## calcite-type InBO₃ in No. 167
r²SCAN results
volume of the conventional unit cell (hexagonal axes, Z = 6): 314.7 Å³

## Cr₆FePd₅ in No. 71
PET-OMat-S (machine-learned potential) results
volume of the conventional unit cell: 337.0 Å³
number of formula units Z: 2